First-principles data

Crystal, Symmetry, Theory, Result
Mg3Ga4, Immm, r²SCAN, position of the reflectivity dip 660 nm; reflectance R(λ_dip) 79 %
CaGeSeO6, "P312, No. 149", HISS+SOC, average volume per atom 11 Å³/atom